First-principles data

* Mg2SSe in #216: GGA-PBE cell volume V 1595 Å³, number of formula units Z 16, volume per atom 24.91 Å³
* 4H-zinc(II) sulfide in #186: vdW-DF-C09 cell volume V (8 atoms) 158.1 Å³